{"compound": "NiTi₃", "space_group": "No. 223", "method": "PBEsol+DMFT", "electronic heat capacity coefficient γ [mJ/(mol K²)]": 21.204}
{"compound": "ordered Ge₀.₂₅Si₀.₇₅", "space_group": "No. 187", "method": "r2SCAN meta-GGA", "lowest optical phonon at the zone centre (negative if imaginary) [cm⁻¹]": 74.50, "mean linear thermal expansion coefficient at 300 K [10⁻⁶/K]": 3.342, "thermal expansion coefficient across the c axis at 300 K [10⁻⁶/K]": 3.182, "thermal expansion coefficient along the c axis at 300 K [10⁻⁶/K]": 3.662, "mean Grüneisen parameter at 300 K": 0.552, "heat capacity at constant pressure at 300 K [J/(mol K)]": 20.62}
{"compound": "NiTeZn", "space_group": "No. 129", "method": "PBEsol+DMFT", "electronic heat capacity coefficient γ [mJ/(mol K²)]": 1.419}
{"compound": "Ag₄Co₃Cu", "space_group": "No. 123", "method": "PBEsol+DMFT", "electronic heat capacity coefficient γ [mJ/(mol K²)]": 244.48}